Calculations on the 99Ru Mössbauer spectrum of HfRuAl3 in Pm-3m, cubic with r²SCAN yield a Ru Mössbauer isomer shift with respect to ruthenium metal of -0.27 mm/s, a quadrupolar coupling constant at the Ru nucleus of 0.22 mm/s, a Vzz at the Ru nucleus of 2.79 ×10²¹ V/m² and an EFG asymmetry parameter η at the Ru site of 0.00.
Calculations on the 99Ru Mössbauer spectrum of La3Ru2Cu4 in C2/m, monoclinic with r²SCAN yield a Ru Mössbauer isomer shift with respect to ruthenium metal of 0.09 mm/s, a quadrupolar coupling constant at the Ru nucleus of 0.27 mm/s, a Vzz at the Ru nucleus of 3.53 ×10²¹ V/m² and an EFG asymmetry parameter η at the Ru site of 0.24.